formula, symmetry, theory, mass that the first step gives off as O2 [%]
LiNiO2, "P2_1/c, No. 14", r²SCAN+U, 8.2
NaLuAg6O8, "Pm-3, No. 200", r2SCAN meta-GGA, 1.6
Na4FeO5, "I4, No. 79", r²SCAN+U, 7.0